Formula & Symmetry & System & Functional & Remark & Result \\
\hline
rubidium fluorosilicate & Fm-3m & on the lattice of K2SiF6 & r2SCAN meta-GGA & doubtful & hole mass (harmonic mean over directions) 6.772 m_e \\
Si3Ge3N8 & R3 & +3% uniaxial strain along [0001] & PBE+D3(BJ) & doubtful & hole mass (harmonic mean over directions) 1.326 m_e \\
TlYSe2 & I4/mcm & - & DFT (PBEsol) & - & hole mass (harmonic mean over directions) 0.334 m_e \\
chalcopyrite LiGaTe2 & I-42d & - & DFT (PBEsol) & - & hole mass (harmonic mean over directions) 0.332 m_e; shear modulus (Hill average) 12.40 GPa; Young's modulus (Hill average) 32.63 GPa; elastic constant C11 40.62 GPa; elastic constant C12 20.05 GPa \\